Simulation summary

1. cubic Nb3Sn(111)/hexagonal CaAgAs(10-10) junction: r²SCAN+rVV10 closest atomic contact across the interface 2.69 angstrom, dipole-induced potential shift at the interface 0.10 eV